Computed values

Formula, Symmetry, Case, Method, Remark, Result, experiment
Rb2CdP2O7, P21/c, -, r2SCAN, -, C11 85.4 GPa; C12 31.2 GPa; C13 21.4 GPa; C22 62.0 GPa; C23 19.2 GPa; C33 46.0 GPa, -
InRbSb, No. 12, -, r2SCAN+rVV10, -, m_h* (2° from a*) 0.13 m_e; m_h* (2° from c) 0.84 m_e; m_h* along b 1.4 m_e, -
AtBa2Bi, No. 166, -, r2SCAN+rVV10, -, energy above the convex hull 0.0 meV atom⁻¹; crystallographic density D_x 6.06 g cm⁻³; DFT+SOC formation energy -1.426 eV atom⁻¹, -
GaS3Sr, No. 14, -, r2SCAN, -, crystallographic density D_x 3.57 g cm⁻³; signed distance to the hull of all other phases (positive above) 64 meV atom⁻¹; cohesive energy of the solid 4.09 eV atom⁻¹, -
C11H18Cl2N4OZn, P-1, -, r2SCAN+rVV10, -, electron DOS effective mass 6.4 m_e; conduction band effective density of states N_c at 300 K 4.1e+20 per cm³; energy separation to the next conduction band 0.01 eV; hole effective mass 18 m_e; DOS effective mass m*_DOS (holes) 10 m_e; N_V (300 K) 7.9e+20 per cm³, -
a-Zn0.54Mg0.22Hf0.16Sn0.08O1.24, -, -, r2SCAN with HSE06's shift, a learned potential made the glass, index of refraction at 633 nm 1.962, -
BiSiTe3, No. 148, -, r2SCAN, doubtful: it includes the strain energy of another functional's geometry, formation energy -0.23 eV atom⁻¹, -
Al2Ni9Zr, No. 123, -, r2SCAN, "metallic, and in good metals electrons carry most of the heat", B/G ratio 2.09; longitudinal wave velocity 6.32 km/s; transverse sound velocity 3.41 km/s; average acoustic velocity 3.81 km/s; Debye temperature T_D 502 K; theoretical minimum κ_L 1.4 W/m-K, -
GePtSe, No. 29, -, r2SCAN, -, conduction-band effective mass 0.19 m_e, -
Ge2H6O2Se, No. 63, -, HSE06+D3, doubtful, harmonic mean of the directional hole effective masses 1.423 m_e, -
CuGaSSe, No. 25, -, HSE06, -, calculated minimum direct band gap 1.26 eV, CuGaSSe (I-42d): optical gap = 1.92 eV (absorption)
Ag2MoO5, No. 15, -, r2SCAN, -, crystallographic density D_x 5.30 g cm⁻³, -
Ga2TaAsO8, Cmmm, -3.6% biaxial strain in the (010) plane, r2SCAN, -, lattice parameter along the a axis 6.074 Å; unit-cell parameter b 6.683 Å; cell length c 5.733 Å; crystallographic density D_x 7.468 g cm⁻³; nearest-neighbor distance averaged over all atoms 1.838 Å; minimum distance from As to its nearest neighbors 1.778 Å, -
Ag3Au2Pd, No. 191, -, r2SCAN, -, NN Pd–Ag separation 2.66 Å; nearest-neighbour Au–Au distance 2.77 Å, -
Ge4Ta7, No. 12, -, r2SCAN, -, formation energy -0.37 eV atom⁻¹, -
C13H9CoNO5, No. 15, -, r2SCAN+rVV10, -, energy above the convex hull 252 meV atom⁻¹; cohesive energy of the solid 5.31 eV atom⁻¹; crystallographic density D_x 1.72 g cm⁻³, -